DFT results

C18H13NO2 (space group P-1) by HSE06 hybrid DFT => calculated band gap 2.27 eV
Y4SbAs2Te (space group P2/m) by r2SCAN+rVV10 => nearest neighbours (Y–As) 2.88 Å, nearest neighbours (Y–Sb) 3.07 Å, nearest neighbours (Y–Te) 3.10 Å
Ga2Sr2O5 (space group Pbca), evaluated at temperature T = 300 K by r2SCAN meta-GGA => lattice thermal conductivity within one 100 nm grain (a) 1.6 W/(m K), lattice thermal conductivity within one 100 nm grain (b) 1.5 W/(m K), lattice thermal conductivity within one 100 nm grain (c) 2.1 W/(m K)
CoSrKH6 (space group F-43m), point defect Vac(H) by HSE06 hybrid DFT => transition level above valence band (+1/0) 2.10 eV, transition level below conduction band (+1/0) 2.27 eV
SnTiZrPb3O9 (space group Cm), (010) biaxial strain, ε = -0.5% by DFT (PBEsol) => calculated band gap 2.52 eV
Al2Sr3N4 (space group Pnna) by r2SCAN meta-GGA => specific heat at 300 K 0.473 J/(g K)
Ga2TeSe2 (space group Cc) by HSE06 hybrid DFT => calculated least direct gap 1.17 eV, calculated band gap with spin-orbit coupling 1.11 eV
Ta3C2 (space group R-3c) by r2SCAN meta-GGA => field gradient Vzz (Ta) 21.3 ×10²¹ V/m², field gradient's asymmetry (Ta) 0.74, quadrupole coupling size (Ta) 1630 MHz, highest NQR line (Ta) 329 MHz, field gradient Vzz (C) 0.21 ×10²¹ V/m², field gradient's asymmetry (C) 0.00